Computed values

rhombohedral aluminum fluoride, substitutional Ti impurity at the Al site (TiAl) by HSE06 hybrid DFT → E_ZPL (electron capture, initial charge +1) 5.72 eV, Franck-Condon shift dFC for capture of an electron by a center of charge +1 1.64 eV, avg. phonon energy (e⁻ capture at q = +1) 87 meV, lower-bound estimate of the Huang–Rhys parameter S for electron trapping in charge state +1 18.8, classical barrier for nonradiative electron capture in the +1 charge state 2.53 eV, emission peak energy for radiative electron capture in charge state +1 4.08 eV
ScTaO4 (space group Pnc2), Mg on Sc's site by r2SCAN with HSE06 band edges (remark: further charges may be stable) → E_ZPL (electron capture, initial charge 0) 4.27 eV, Franck-Condon shift dFC for capture of an electron by a center of charge 0 1.29 eV, avg. phonon energy (e⁻ capture at q = 0) 58 meV, lower-bound estimate of the Huang–Rhys parameter S for electron trapping in charge state 0 22.2, classical barrier for nonradiative electron capture in the 0 charge state 1.72 eV, emission peak energy for radiative electron capture in charge state 0 2.98 eV
barium zirconium borate (space group R-3), substitutional K impurity at the Ba site (KBa) by r2SCAN with HSE06 band edges (remark: further charges may be stable) → E_ZPL (electron capture, initial charge 0) 4.88 eV, Franck-Condon shift dFC for capture of an electron by a center of charge 0 1.33 eV, avg. phonon energy (e⁻ capture at q = 0) 79 meV, lower-bound estimate of the Huang–Rhys parameter S for electron trapping in charge state 0 16.8, classical barrier for nonradiative electron capture in the 0 charge state 2.36 eV, emission peak energy for radiative electron capture in charge state 0 3.54 eV
MgO2Zn (space group Pmc21), substitutional Li impurity at the Mg site (LiMg) by r2SCAN with HSE06 band edges (remark: further charges may be stable) → E_ZPL (electron capture, initial charge 0) 2.65 eV, Franck-Condon shift dFC for capture of an electron by a center of charge 0 0.83 eV, avg. phonon energy (e⁻ capture at q = 0) 54 meV, lower-bound estimate of the Huang–Rhys parameter S for electron trapping in charge state 0 15.3, classical barrier for nonradiative electron capture in the 0 charge state 1.00 eV, emission peak energy for radiative electron capture in charge state 0 1.82 eV
AlAs8Ga7 (space group F-43m), As on the Ga site (AsGa), site 4a at 0 0 0 by HSE06 hybrid DFT (remark: further charges may be stable) → zero-phonon line for hole capture in charge state 0 0.92 eV, relaxation energy for hole capture in charge state 0 0.14 eV, mean phonon energy ħω for hole capture at q = 0 25 meV, lower limit of the Huang-Rhys parameter for hole capture at q = 0 5.8, classical hole capture barrier (q = 0) 1.04 eV, peak emission energy Eem for hole capture at charge 0 (if radiative) 0.78 eV
ordered inverse spinel zinc orthostannate (space group P4122), O monovacancy (VO), site 8d at 0.01 0.26 0.76 by HSE06 hybrid DFT (remark: further charges may be stable) → zero-phonon line for hole capture in charge state +1 2.33 eV, relaxation energy for hole capture in charge state +1 1.18 eV, mean phonon energy ħω for hole capture at q = +1 46 meV, lower limit of the Huang-Rhys parameter for hole capture at q = +1 25.7, classical hole capture barrier (q = +1) 0.28 eV, peak emission energy Eem for hole capture at charge +1 (if radiative) 1.15 eV
GeP2 (space group Pbam), Si on P's site, site 4h at 0.11 0.61 0.5 by r2SCAN+rVV10 with HSE06 band edges → E_ZPL (electron capture, initial charge 0) 0.85 eV, Franck-Condon shift dFC for capture of an electron by a center of charge 0 0.27 eV, avg. phonon energy (e⁻ capture at q = 0) 27 meV, lower-bound estimate of the Huang–Rhys parameter S for electron trapping in charge state 0 9.8, classical barrier for nonradiative electron capture in the 0 charge state 0.32 eV, emission peak energy for radiative electron capture in charge state 0 0.59 eV
aluminum arsenate (space group P3121), Al on the As site (AlAs) by r2SCAN with HSE06 band edges (remark: further charges may be stable) → E_ZPL (electron capture, initial charge -1) 1.81 eV, Franck-Condon shift dFC for capture of an electron by a center of charge -1 1.12 eV, avg. phonon energy (e⁻ capture at q = -1) 77 meV, lower-bound estimate of the Huang–Rhys parameter S for electron trapping in charge state -1 14.5, classical barrier for nonradiative electron capture in the -1 charge state 0.11 eV
Ba2MgC6O6N6 (space group R-3), Mg on Ba's site by r2SCAN with HSE06 band edges → E_ZPL (electron capture, initial charge +1) 4.57 eV, Franck-Condon shift dFC for capture of an electron by a center of charge +1 1.05 eV, avg. phonon energy (e⁻ capture at q = +1) 124 meV, classical barrier for nonradiative electron capture in the +1 charge state 2.97 eV, emission peak energy for radiative electron capture in charge state +1 3.53 eV, emission FWHM at 300 K for electron capture in charge state +1 0.85 eV
monoclinic hafnium oxide (space group P21/c), C interstitial (C(i)) by DD-RSH-CAM (remark: further charges may be stable) → zero-phonon line for hole capture in charge state +1 4.30 eV, relaxation energy for hole capture in charge state +1 1.84 eV, peak emission energy Eem for hole capture at charge +1 (if radiative) 2.47 eV, PL FWHM (300 K, hole capture, initial charge +1) 0.97 eV
B5Lu3O12 (space group Pmna), substitutional Be impurity at the B site (BeB), site 8i at 0.2 0.47 0.85 by r2SCAN with HSE06 band edges (remark: further charges may be stable) → E_ZPL (electron capture, initial charge 0) 5.81 eV, Franck-Condon shift dFC for capture of an electron by a center of charge 0 1.24 eV, avg. phonon energy (e⁻ capture at q = 0) 86 meV, lower-bound estimate of the Huang–Rhys parameter S for electron trapping in charge state 0 14.4, classical barrier for nonradiative electron capture in the 0 charge state 4.22 eV, emission peak energy for radiative electron capture in charge state 0 4.57 eV
Nb2O2(SO4)3 (space group Pna21), interstitial H by r2SCAN with HSE06 band edges → zero-phonon line for hole capture in charge state 0 3.70 eV, relaxation energy for hole capture in charge state 0 0.66 eV, mean phonon energy ħω for hole capture at q = 0 111 meV, lower limit of the Huang-Rhys parameter for hole capture at q = 0 6.0, classical hole capture barrier (q = 0) 3.46 eV, peak emission energy Eem for hole capture at charge 0 (if radiative) 3.03 eV
La4Al2O9 (space group P21/c), interstitial Al by r2SCAN with HSE06 band edges (remark: further charges may be stable) → zero-phonon line for hole capture in charge state +1 4.04 eV, relaxation energy for hole capture in charge state +1 1.02 eV, mean phonon energy ħω for hole capture at q = +1 67 meV, lower limit of the Huang-Rhys parameter for hole capture at q = +1 15.2, classical hole capture barrier (q = +1) 2.23 eV, peak emission energy Eem for hole capture at charge +1 (if radiative) 3.02 eV
4H-SiC (space group P63mc), V on Si's site, site 2a at 0 0 0 by HSE06 hybrid DFT → zero-phonon line for hole capture in charge state -1 1.93 eV, peak emission energy Eem for hole capture at charge -1 (if radiative) 1.63 eV
Ca2HfO6Zr (space group P21/c), substitutional F impurity at the O site (FO), site 4e at 0.35 0.04 0.25 by r2SCAN with HSE06 band edges (remark: further charges may be stable) → zero-phonon line for hole capture in charge state 0 5.39 eV, relaxation energy for hole capture in charge state 0 1.05 eV, mean phonon energy ħω for hole capture at q = 0 77 meV, lower limit of the Huang-Rhys parameter for hole capture at q = 0 13.7, classical hole capture barrier (q = 0) 4.47 eV, peak emission energy Eem for hole capture at charge 0 (if radiative) 4.34 eV
double perovskite O6SbSmSr2, substitutional Li impurity at the Sr site (LiSr) by r2SCAN with HSE06 band edges → E_ZPL (electron capture, initial charge 0) 4.54 eV, Franck-Condon shift dFC for capture of an electron by a center of charge 0 1.27 eV, avg. phonon energy (e⁻ capture at q = 0) 54 meV, lower-bound estimate of the Huang–Rhys parameter S for electron trapping in charge state 0 23.6, classical barrier for nonradiative electron capture in the 0 charge state 2.11 eV, emission peak energy for radiative electron capture in charge state 0 3.27 eV
GeO6Se2 (space group P21/c), substitutional Cl impurity at the O site (ClO), site 4e at 0.29 0.71 0.59 by r2SCAN with HSE06 band edges → E_ZPL (electron capture, initial charge +1) 3.02 eV, Franck-Condon shift dFC for capture of an electron by a center of charge +1 1.61 eV, avg. phonon energy (e⁻ capture at q = +1) 49 meV, lower-bound estimate of the Huang–Rhys parameter S for electron trapping in charge state +1 32.9, classical barrier for nonradiative electron capture in the +1 charge state 0.31 eV, emission peak energy for radiative electron capture in charge state +1 1.41 eV
CsH5N2 (space group Pnma), Cs monovacancy (VCs) by r2SCAN with HSE06 band edges (remark: further charges may be stable) → E_ZPL (electron capture, initial charge 0) 2.28 eV, Franck-Condon shift dFC for capture of an electron by a center of charge 0 1.11 eV, avg. phonon energy (e⁻ capture at q = 0) 79 meV, classical barrier for nonradiative electron capture in the 0 charge state 0.30 eV, emission peak energy for radiative electron capture in charge state 0 1.17 eV, emission FWHM at 300 K for electron capture in charge state 0 0.73 eV
Cd4MgTe5 (space group I-4m2), Mg monovacancy (VMg) by r2SCAN+rVV10 with HSE06 band edges (remark: further charges may be stable) → E_ZPL (electron capture, initial charge -1) 1.12 eV, Franck-Condon shift dFC for capture of an electron by a center of charge -1 0.37 eV, avg. phonon energy (e⁻ capture at q = -1) 15 meV, lower-bound estimate of the Huang–Rhys parameter S for electron trapping in charge state -1 24.7, classical barrier for nonradiative electron capture in the -1 charge state 0.37 eV, emission peak energy for radiative electron capture in charge state -1 0.74 eV
Al2B2BaO7 (space group R32), substitutional N impurity at the O site (NO), site 18f at 0.03 0.57 0.93 by r2SCAN with HSE06 band edges → E_ZPL (electron capture, initial charge 0) 3.21 eV, Franck-Condon shift dFC for capture of an electron by a center of charge 0 1.36 eV, avg. phonon energy (e⁻ capture at q = 0) 89 meV, classical barrier for nonradiative electron capture in the 0 charge state 0.63 eV, emission peak energy for radiative electron capture in charge state 0 1.85 eV, emission FWHM at 300 K for electron capture in charge state 0 0.85 eV
Cd2HgMgS4 (space group I-42m), substitutional Ni impurity at the Mg site (NiMg) by r2SCAN+rVV10 with HSE06 band edges → E_ZPL (electron capture, initial charge +1) 1.59 eV, Franck-Condon shift dFC for capture of an electron by a center of charge +1 0.33 eV, avg. phonon energy (e⁻ capture at q = +1) 30 meV, lower-bound estimate of the Huang–Rhys parameter S for electron trapping in charge state +1 11.0, classical barrier for nonradiative electron capture in the +1 charge state 1.20 eV, emission peak energy for radiative electron capture in charge state +1 1.26 eV
GeHf3O8 (space group I-42m), substitutional Al impurity at the Hf site (AlHf), site 4d at 0 0.5 0.25 by r2SCAN with HSE06 band edges → E_ZPL (electron capture, initial charge 0) 5.48 eV, Franck-Condon shift dFC for capture of an electron by a center of charge 0 1.26 eV, avg. phonon energy (e⁻ capture at q = 0) 49 meV, lower-bound estimate of the Huang–Rhys parameter S for electron trapping in charge state 0 25.5, classical barrier for nonradiative electron capture in the 0 charge state 3.56 eV, emission peak energy for radiative electron capture in charge state 0 4.23 eV
BaO9RbScSi3 (space group P21/c), substitutional K impurity at the Ba site (KBa) by r2SCAN with HSE06 band edges (remark: further charges may be stable) → E_ZPL (electron capture, initial charge 0) 5.02 eV, Franck-Condon shift dFC for capture of an electron by a center of charge 0 1.36 eV, avg. phonon energy (e⁻ capture at q = 0) 74 meV, lower-bound estimate of the Huang–Rhys parameter S for electron trapping in charge state 0 18.4, classical barrier for nonradiative electron capture in the 0 charge state 2.46 eV, emission peak energy for radiative electron capture in charge state 0 3.66 eV
CaFNSr (space group R3m), N monovacancy (VN) by r2SCAN with HSE06 band edges (remark: further charges may be stable) → zero-phonon line for hole capture in charge state +1 1.53 eV, relaxation energy for hole capture in charge state +1 0.58 eV, mean phonon energy ħω for hole capture at q = +1 40 meV, lower limit of the Huang-Rhys parameter for hole capture at q = +1 14.5, classical hole capture barrier (q = +1) 0.40 eV, peak emission energy Eem for hole capture at charge +1 (if radiative) 0.96 eV